Calculations on CGe<sub>3</sub>Si<sub>4</sub> [P-4m2, no. 115] with AM05 yield a unit cell volume (8 atoms) of 145.2 Å³.
With GGA-PBEsol, we obtain for LiMgPtSb [F-43m] a unit cell volume (Z = 4) of 269.5 Å³.
Calculations on Ce<sub>2</sub>LuO<sub>6</sub>Y [P3m1, no. 156] with SevenNet-l3i5 (machine-learned potential) yield a unit cell volume (10 atoms) of 144.5 Å³.
With MACE-MPA-0+D3(BJ) (machine-learned potential), we obtain for As<sub>4</sub>Ga<sub>5</sub>Sb [R3m, no. 160] a unit cell volume (hexagonal axes) of 717.7 Å³ and a number of formula units Z of 3.
Calculations on CoI<sub>3</sub>IrN<sub>4</sub> [Cmmm, no. 65] with r²SCAN yield a unit cell volume (36 atoms) of 1611 Å³.
With HSE06, we obtain for K2CuIn3Se6 [C2/c] a unit cell volume of 2879 Å³, a number of atoms in the cell of 96 and a volume per atom of 29.99 Å³.
With GGA-PBE, we obtain for Ni6GeSi [P4/mmm] a unit cell volume (8 atoms) of 88.96 Å³ and a volume per atom of 11.12 Å³.
Calculations on GeSSc [P4/nmm, no. 129] with HSE06 yield a unit cell volume (6 atoms) of 108.4 Å³ and a volume per atom of 18.07 Å³.